Calculated properties

[r²SCAN] CaGaF5 (#15): unit cell volume (Z = 4) = 390.9 Å³
[AM05] LiZn (R-3m): unit cell volume (hexagonal axes) = 82.27 Å³, number of formula units Z = 3, volume per atom = 13.71 Å³
[PBE] MgZnO2 (P-4m2): unit cell volume = 99.12 Å³, number of formula units Z = 2
[r²SCAN] TiBeB (Imma): unit cell volume = 118.3 Å³, number of formula units Z = 4, volume per atom = 9.860 Å³
[HSE06] Ta8Ge3C (#89): unit cell volume = 189.2 Å³, number of formula units Z = 1
[EAM (force field)] Ti4WCu3 (#123): unit cell volume (8 atoms) = 122.2 Å³
[LDA] Li2CN2 (#139): unit cell volume = 112.3 Å³, number of atoms in the cell = 10, volume per atom = 11.23 Å³
[r²SCAN] Ag2SnBr6 (#225): unit cell volume (Z = 4) = 1077 Å³